Task: estimate the r2SCAN result for tetragonal Ru₄AuAl₅ in P4/mmm, #123.
Answer: optical reflectivity R at 450 nm 42 %, optical reflectivity R at 550 nm 41 %, optical reflectivity R at 633 nm 38 % and optical reflectivity R at 650 nm 39 %

Task: estimate the r2SCAN result for tetragonal MgCo₈ in I4/mmm, #139.
Answer: optical reflectivity R at 450 nm 58 %, optical reflectivity R at 550 nm 64 %, optical reflectivity R at 633 nm 65 % and optical reflectivity R at 650 nm 65 %

Task: estimate the r2SCAN result for rhombohedral Y₈CO₄N₃ in R3̄m, #166.
Answer: optical reflectivity R at 450 nm 12 %, optical reflectivity R at 550 nm 4 %, optical reflectivity R at 633 nm 60 % and optical reflectivity R at 650 nm 66 %

Task: estimate the r2SCAN result for orthorhombic ScPd₃Sn in Cmcm, #63.
Answer: optical reflectivity R at 450 nm 43 %, optical reflectivity R at 550 nm 45 %, optical reflectivity R at 633 nm 48 % and optical reflectivity R at 650 nm 49 %

Q: What does r2SCAN give for tetragonal Pd₂CuAg in P4/mmm, #123?
A: The optical reflectivity R at 450 nm is 51 %, the optical reflectivity R at 550 nm is 58 %, the optical reflectivity R at 633 nm is 63 % and the optical reflectivity R at 650 nm is 63 %.

Task: estimate the r2SCAN result for orthorhombic NiRhPt in Cmcm, #63.
Answer: optical reflectivity R at 450 nm 69 %, optical reflectivity R at 550 nm 72 %, optical reflectivity R at 633 nm 73 % and optical reflectivity R at 650 nm 74 %

Task: estimate the r2SCAN result for cubic CrMnFeGe in F4̄3m, #216.
Answer: optical reflectivity R at 450 nm 49 %, optical reflectivity R at 550 nm 51 %, optical reflectivity R at 633 nm 47 % and optical reflectivity R at 650 nm 46 %

Task: estimate the r²SCAN+rVV10 result for VRuBi in P4/nmm.
Answer: optical reflectivity R at 450 nm 58 %, optical reflectivity R at 550 nm 56 %, optical reflectivity R at 633 nm 54 % and optical reflectivity R at 650 nm 54 %

Q: What does r2SCAN give for monoclinic LaCuC in C2/m, #12?
A: The optical reflectivity R at 450 nm is 36 %, the optical reflectivity R at 550 nm is 43 %, the optical reflectivity R at 633 nm is 51 % and the optical reflectivity R at 650 nm is 52 %.

Task: estimate the r2SCAN result for tetragonal BaIr₂Sn₂ in I4/mmm, #139.
Answer: optical reflectivity R at 450 nm 47 %, optical reflectivity R at 550 nm 47 %, optical reflectivity R at 633 nm 42 % and optical reflectivity R at 650 nm 42 %

Task: estimate the r2SCAN result for tetragonal Ir₄Al in I4/m, #87.
Answer: optical reflectivity R at 450 nm 67 %, optical reflectivity R at 550 nm 67 %, optical reflectivity R at 633 nm 67 % and optical reflectivity R at 650 nm 68 %

Q: What does r2SCAN give for ZrZnGa in P-6m2?
A: The optical reflectivity R at 450 nm is 43 %, the optical reflectivity R at 550 nm is 48 %, the optical reflectivity R at 633 nm is 50 % and the optical reflectivity R at 650 nm is 50 %.

Q: What does r2SCAN give for Rh4SnAs3 in Imm2?
A: The optical reflectivity R at 450 nm is 46 %, the optical reflectivity R at 550 nm is 51 %, the optical reflectivity R at 633 nm is 52 % and the optical reflectivity R at 650 nm is 52 %.

Task: estimate the r2SCAN result for tetragonal Ba₂Au₃Zn₄Ga in P4̄m2, #115.
Answer: optical reflectivity R at 450 nm 65 %, optical reflectivity R at 550 nm 66 %, optical reflectivity R at 633 nm 67 % and optical reflectivity R at 650 nm 67 %

Task: estimate the r2SCAN result for DyCr2Ge2 in I4/mmm.
Answer: optical reflectivity R at 450 nm 39 %, optical reflectivity R at 550 nm 53 %, optical reflectivity R at 633 nm 50 % and optical reflectivity R at 650 nm 49 %

Task: estimate the r2SCAN result for tetragonal Sr₂AgGa₃Al₄ in P4̄m2, #115.
Answer: optical reflectivity R at 450 nm 59 %, optical reflectivity R at 550 nm 57 %, optical reflectivity R at 633 nm 54 % and optical reflectivity R at 650 nm 52 %

Q: What does r2SCAN give for hexagonal SrMg₃Au₂ in P6/mmm, #191?
A: The optical reflectivity R at 450 nm is 73 %, the optical reflectivity R at 550 nm is 80 %, the optical reflectivity R at 633 nm is 80 % and the optical reflectivity R at 650 nm is 80 %.

Q: What does r2SCAN give for cubic VW₂Mo in Fm3̄m, #225?
A: The optical reflectivity R at 450 nm is 54 %, the optical reflectivity R at 550 nm is 56 %, the optical reflectivity R at 633 nm is 57 % and the optical reflectivity R at 650 nm is 57 %.

Q: What does r2SCAN give for monoclinic Ta₂NiGe in P2₁/m, #11?
A: The optical reflectivity R at 450 nm is 44 %, the optical reflectivity R at 550 nm is 47 %, the optical reflectivity R at 633 nm is 49 % and the optical reflectivity R at 650 nm is 50 %.

Q: What does r2SCAN give for rhombohedral Mg₇Al₁₀ in R3̄m, #166?
A: The optical reflectivity R at 450 nm is 83 %, the optical reflectivity R at 550 nm is 82 %, the optical reflectivity R at 633 nm is 82 % and the optical reflectivity R at 650 nm is 82 %.

Task: estimate the r2SCAN result for tetragonal Sr₂PdZn₃Ge₄ in P4̄m2, #115.
Answer: optical reflectivity R at 450 nm 51 %, optical reflectivity R at 550 nm 45 %, optical reflectivity R at 633 nm 48 % and optical reflectivity R at 650 nm 51 %

Q: What does r2SCAN give for tetragonal La₂Pt₄CuGa₃ in P4̄m2, #115?
A: The optical reflectivity R at 450 nm is 48 %, the optical reflectivity R at 550 nm is 50 %, the optical reflectivity R at 633 nm is 59 % and the optical reflectivity R at 650 nm is 60 %.

Task: estimate the r2SCAN result for monoclinic SrCuIn in C2/m, #12.
Answer: optical reflectivity R at 450 nm 45 %, optical reflectivity R at 550 nm 60 %, optical reflectivity R at 633 nm 60 % and optical reflectivity R at 650 nm 61 %

Task: estimate the r2SCAN result for tetragonal Ba₅Au₄Zn in P4/mmm, #123.
Answer: optical reflectivity R at 450 nm 37 %, optical reflectivity R at 550 nm 40 %, optical reflectivity R at 633 nm 48 % and optical reflectivity R at 650 nm 50 %

Q: What does r2SCAN give for tetragonal BaAu₄Ga₄ in P4₂/nmc, #137?
A: The optical reflectivity R at 450 nm is 63 %, the optical reflectivity R at 550 nm is 65 %, the optical reflectivity R at 633 nm is 65 % and the optical reflectivity R at 650 nm is 65 %.

Task: estimate the r2SCAN result for tetragonal ScPd₁₅Cu₄ in P4/mmm, #123.
Answer: optical reflectivity R at 450 nm 61 %, optical reflectivity R at 550 nm 63 %, optical reflectivity R at 633 nm 65 % and optical reflectivity R at 650 nm 65 %

Q: What does r2SCAN give for hexagonal Nb₂Fe₃Rh in P6₃/mmc, #194?
A: The optical reflectivity R at 450 nm is 57 %, the optical reflectivity R at 550 nm is 60 %, the optical reflectivity R at 633 nm is 61 % and the optical reflectivity R at 650 nm is 62 %.

Q: What does r2SCAN give for orthorhombic FeB₄ in Immm, #71?
A: The optical reflectivity R at 450 nm is 40 %, the optical reflectivity R at 550 nm is 34 %, the optical reflectivity R at 633 nm is 38 % and the optical reflectivity R at 650 nm is 38 %.

Q: What does r2SCAN give for tetragonal FeNi₅Pd₂ in I4/mmm, #139?
A: The optical reflectivity R at 450 nm is 64 %, the optical reflectivity R at 550 nm is 71 %, the optical reflectivity R at 633 nm is 73 % and the optical reflectivity R at 650 nm is 73 %.

Q: What does r2SCAN give for TaRuIrGa in I-4m2?
A: The optical reflectivity R at 450 nm is 53 %, the optical reflectivity R at 550 nm is 49 %, the optical reflectivity R at 633 nm is 49 % and the optical reflectivity R at 650 nm is 49 %.

Q: What does r²SCAN+rVV10 give for orthorhombic SnTaS₃ in Pnma, #62?
A: The optical reflectivity R at 450 nm is 29 %, the optical reflectivity R at 550 nm is 35 %, the optical reflectivity R at 633 nm is 42 % and the optical reflectivity R at 650 nm is 44 %.

Task: estimate the r2SCAN result for hexagonal U₂OsAl₃ in P6₃/mmc, #194.
Answer: optical reflectivity R at 450 nm 56 %, optical reflectivity R at 550 nm 60 %, optical reflectivity R at 633 nm 59 % and optical reflectivity R at 650 nm 59 %